compound; space group; case; observed; method; remark; result
orthorhombic Sr6Si2Bi; No. 71; -; -; DFT (r2SCAN); -; electron population outside the atomic regions per formula unit 1.04
monoclinic ordered Ti2In0.5Ga0.5; No. 12; -; -; SevenNet-0 (machine-learned potential); doubtful: it relaxed to a cell whose proportions differ from the given one's by over 8%; K0 103 GPa
rhombohedral RaNi4O8; No. 166; -; -; r2SCAN+U; -; "distance to the convex hull 50 meV/atom; mass per unit volume 5.35 g/cm^3; formation enthalpy with spin-orbit coupling -1.226 eV/atom"
MgPtCuIn; F-43m; -; -; DFT (r2SCAN); without LO-TO splitting; top zone-centre optical mode 255 cm-1
tetragonal PbPaNS2; No. 129; -; -; r2SCAN+rVV10; -; average electron effective mass 1.60 m_0
monoclinic ZnBr3; No. 5; -; -; DFT (r2SCAN); -; calculated electronic band gap 2.54 eV
NpRu2RhB2; Cmmm; -; -; DFT (r2SCAN); -; "average net Bader charge per Np atom 1.31 e; average net Bader charge per Ru atom -0.25 e; average net Bader charge per Rh atom -0.38 e; average net Bader charge per B atom -0.21 e"
tetragonal TiFeAl5; No. 123; -; -; DFT (r2SCAN); -; "Ti 3d PDOS at EF (states/eV/Ti atom) 0.91; Fe 3d PDOS at EF (states/eV/Fe atom) 0.94; Al 3p PDOS at EF (states/eV/Al atom) 0.16"
monoclinic Rb6AgCl5; No. 12; -; -; hybrid DFT (HSE06); -; "calculated direct band gap 3.36 eV; calculated band gap in the presence of spin-orbit coupling 3.32 eV"
IrSbS4; C2/m; -; -; r2SCAN+rVV10 shifted to the HSE06 gap; -; "refractive index along a* (λ = 589 nm) 3.25; b-axis refractive index at 589 nm 3.73; real part of the refractive index for E ∥ c at 589 nm 4.21"
tetragonal Sc5Si2Te(1 0 1) slab; No. 140; terminated by Sc over Sc and Si; -; DFT (r2SCAN); -; electron work function 2.96 eV
orthorhombic Ca3Ga5; No. 63; -; -; r2SCAN with spin–orbit coupling; The undoped crystal's own electrons and holes change the coefficient by 10 μV/K or more up to 10²¹ per cm³ at 300 K, up to 10²¹ at 600 K and up to 10²¹ at 900 K, and the second set's often at heavier doping and lower temperature too. Those values hang on the overlap, and on giving electrons and holes the same relaxation time. r2SCAN can close a real gap. HSE06 gives these bands no gap; "conductivity-to-relaxation-time ratio (undoped, a direction, 300 K) 310 ×10¹⁸ per Ω m s; conductivity-to-relaxation-time ratio (undoped, a direction, 600 K) 300 ×10¹⁸ per Ω m s; conductivity-to-relaxation-time ratio (undoped, a direction, 900 K) 300 ×10¹⁸ per Ω m s; intrinsic electrical conductivity in the b direction divided by the relaxation time at 300 K 85 ×10¹⁸ per Ω m s; intrinsic electrical conductivity in the b direction divided by the relaxation time at 600 K 86 ×10¹⁸ per Ω m s; intrinsic electrical conductivity in the b direction divided by the relaxation time at 900 K 87 ×10¹⁸ per Ω m s"
orthorhombic SrPdP2O7; No. 74; -; -; r2SCAN with spin–orbit coupling; The undoped crystal's own electrons and holes change the coefficient by 10 μV/K or more up to 10¹⁹ per cm³ at 900 K, and the second set's often at heavier doping and lower temperature too. Those values hang on the gap, and on giving electrons and holes the same relaxation time. r2SCAN usually makes a gap too narrow. HSE06 gives these bands a gap of 2.55 eV; "conductivity-to-relaxation-time ratio (undoped, a direction, 600 K) 0.0098 ×10¹⁸ per Ω m s; conductivity-to-relaxation-time ratio (undoped, a direction, 900 K) 0.27 ×10¹⁸ per Ω m s; intrinsic electrical conductivity in the b direction divided by the relaxation time at 600 K 5e-05 ×10¹⁸ per Ω m s; intrinsic electrical conductivity in the b direction divided by the relaxation time at 900 K 0.0012 ×10¹⁸ per Ω m s; intrinsic c-axis conductivity normalised by the relaxation time τ at 600 K 0.00039 ×10¹⁸ per Ω m s; intrinsic c-axis conductivity normalised by the relaxation time τ at 900 K 0.0069 ×10¹⁸ per Ω m s"
monoclinic KPbBiSe3; No. 11; -; -; r2SCAN+rVV10; -; "distance to the convex hull 8 meV/atom; cohesive energy 3.28 eV/atom; mass per unit volume 6.43 g/cm^3; formation enthalpy with spin-orbit coupling -0.751 eV/atom"
MgCO3; Pnma; -; "MgCO3 (magnesite, R-3c): size of the birefringence = 0.191 (at 589 nm); MgCO3 (trigonal): refractive index = 1.7 (at 589 nm, higher of two listed values)"; r2SCAN shifted to the HSE06 gap; -; "refractive index extrapolated to infinite wavelength 1.62; optical permittivity ε_opt 2.63; index of refraction n for 589 nm light 1.63; Δn(λ → ∞) 0.128; double refraction for 589 nm light 0.133; Abbe's number 74"
a-LaHfOxNy (La:Hf = 56:44, O:N = 87:13); -; -; -; r2SCAN with HSE06's shift; a learned potential made the glass; "calculated Tauc bandgap Eg 3.83 eV; real part of the refractive index at 633 nm 2.162"